r2SCAN run on LuCuO2 (space group R-3m) finished: cell volume V (hexagonal axes, 12 atoms) = 175.2 Å³
PBEsol+D3(BJ) run on InGaSSe (space group R3m) finished: cell volume V (hexagonal axes) = 284.0 Å³, number of atoms in the cell = 12
PET-OMat-S (machine-learned potential) run on NaLaW₂Se₈ (space group #82) finished: cell volume V = 691.6 Å³, number of formula units Z = 2
r2SCAN run on Co4CuAl5 (space group P4/mmm) finished: cell volume V = 115.5 Å³, number of formula units Z = 1, volume per atom = 11.55 Å³
r2SCAN run on TaMo2 (space group Fd-3m) finished: cell volume V (24 atoms) = 407.9 Å³
r2SCAN+D3(BJ) run on Tl₄C₂TeSe (space group #160) finished: cell volume V (hexagonal axes) = 1232 Å³, number of atoms in the cell = 48
r2SCAN run on La5Mg4Zn (space group P4/mmm) finished: cell volume V = 304.8 Å³, number of formula units Z = 1, volume per atom = 30.48 Å³
PBEsol run on NbCo₃Si₅ (space group #119) finished: cell volume V = 239.6 Å³, number of formula units Z = 2